According to r2SCAN, tetragonal InAlSe2 (indium aluminum selenide) in I4/mcm has a K_0 of 34 GPa.